{"formula": "Ti₂CrFeIr₂Al₂", "sg": "P4̄m2", "xc": "r²SCAN", "E_form [eV per atom]": -0.74}
{"formula": "MAX-phase chromium aluminium carbide", "xc": "BLYP", "E_form [eV per atom]": -0.14}
{"formula": "YGaPo2", "sg": "R-3m", "xc": "r²SCAN+rVV10", "E_form [eV per atom]": -0.81}
{"formula": "Sc₃HfSb₄", "sg": "Cmmm", "xc": "r²SCAN+rVV10", "E_form [eV per atom]": -0.99}
{"formula": "V₇Cr₃B₁₆", "sg": "Pmm2", "xc": "r²SCAN", "E_form [eV per atom]": -0.71}
{"formula": "ScMoO₄", "sg": "P2/c", "xc": "r²SCAN", "E_form [eV per atom]": -2.81}
{"formula": "Cd3PCl3", "sg": "P-3m1", "xc": "r²SCAN+rVV10", "E_form [eV per atom]": -0.97}
{"formula": "C₅H₅AgO₄", "sg": "P2₁", "xc": "r²SCAN+rVV10", "E_form [eV per atom]": -0.54}
{"formula": "WNi₂", "sg": "Cmcm", "xc": "WC", "remark": "doubtful: it includes the strain energy of another functional's geometry", "E_form [eV per atom]": -0.08}
{"formula": "B22P4S3", "sg": "R-3m", "xc": "r²SCAN", "E_form [eV per atom]": -0.32}
{"formula": "V₇Rh", "sg": "I4/mmm", "xc": "LDA", "remark": "doubtful: it includes the strain energy of another functional's geometry", "E_form [eV per atom]": -0.19}
{"formula": "Ba₂YGaTe₅", "sg": "Cmc2₁", "xc": "r²SCAN", "E_form [eV per atom]": -1.55}